Simulation summary

PBEsol predicts that HfNbCrN3 in C2/c has a magnetization M of 0.4 μ_B/atom.
PBEsol predicts that MgZn3SSe3 in Cm has a lowest optical-branch frequency at the BZ center (negative for an imaginary mode) of 53.42 cm⁻¹.
r2SCAN+U+rVV10 gives Mg2VBr6 in C2/m a zz component of the Mg electric-field-gradient tensor in its principal axis system of 0.107 ×10²¹ V/m², a Mg-site field-gradient asymmetry parameter of 0.05, a size of the Mg NMR quadrupolar coupling CQ of 0.514 MHz, a Mg NQR frequency ν_NQR (highest line) of 0.154 MHz, a zz component of the V electric-field-gradient tensor in its principal axis system of -0.185 ×10²¹ V/m² and a V-site field-gradient asymmetry parameter of 0.48.
r2SCAN+rVV10 gives C20H20Cl2N2O4 in P-1 a ΔE(VB1–VB2) of 0.65 eV.
r2SCAN+rVV10 gives Im-3m Cr(110) on Fddd TiGe2(111) a W_sep of 3.50 J m⁻², a shortest film–substrate distance of 2.38 Å and a CPD of 0.54 eV.
r2SCAN gives CsAgZnSe2 in I-4m2 a largest normal-mode wavenumber at the simulation cell's Brillouin-zone center of 176.8 cm⁻¹.
r2SCAN with HSE06 band edges gives S vacancy in HgZnS2 in P-4m2 (remark: further charges may be stable) an ε(0/2+) − Ev of 0.67 eV and an Ec − ε(0/2+) of 0.86 eV.
r2SCAN gives cubic double perovskite Sr2AlTaO6 an average Bader charge of Sr of 1.62 e, an average Bader charge of Al of 2.60 e, an average Bader charge of Ta of 2.98 e and an average Bader charge of O of -1.47 e.
r2SCAN+rVV10 predicts that the AlGaAs2(100) [zincblende (110)]/aluminum arsenide (110) interface (remark: not checked against measurements) has a VBM of AlGaAs2 relative to AlAs of 0.28 eV and a CBM of AlGaAs2 relative to AlAs of -0.02 eV.
r2SCAN+rVV10 predicts that a (110)-oriented C14H16N2O8Zn surface in P-1 (H-terminated, with 2 H, H (out of 3 H) and C beneath, from the bulk band edges) has a surface ionisation energy of 5.2 eV.
r2SCAN predicts that Sc2MnGeSi in C2/m (remark: metallic, and in good metals electrons carry most of the heat) has a B/G ratio of 1.34, a longitudinal wave speed cL of 6.47 km s⁻¹, a vt of 3.95 km s⁻¹, a Debye-averaged speed of sound of 4.37 km s⁻¹, a Debye temperature (ΘD) of 500 K and a κph,min of 1.2 W/m-K.
PBEsol gives Rh36IrSn23 in R3 (remark: the magnetic order is undecided) a maximum local moment m_max of 0.30 Bohr magnetons, a spontaneous magnetization of 0.01 T, a Fermi-level spin polarization magnitude of 19 % and a ferromagnetic stabilization energy relative to the lowest competing magnetic order of 0.0 meV per magnetic atom.
PBEsol+D3(BJ) gives MgAlInS2Te2 in C2 (on the lattice of CdAlInS2Te2) a mh* (harmonic average over directions) of 0.354 mₑ.
r2SCAN predicts that Na2LaScSeS3 in Pm has a lowest optical-branch frequency at the BZ center (negative for an imaginary mode) of 66.80 cm⁻¹, a mean high-frequency relative permittivity of 5.311 and a long-wavelength index of refraction (isotropic average) of 2.305.
r2SCAN+rVV10 gives Tl3USn2S6 in C2/m a n(Tl 6s) per atom summed over filled states of 1.9, an occupied Tl 6s band centre relative to the VBM of -4.46 eV, a n(Tl 6p) per atom summed over filled states of 0.9, a n(U 6d) per atom summed over filled states of 2.7, a n(U 5f) per atom summed over filled states of 2.8 and an occupied U 5f band centre relative to the VBM of -0.97 eV.
r2SCAN gives MgCdSn2P4 in I-4 an average volume per atom of 25 Å3/atom.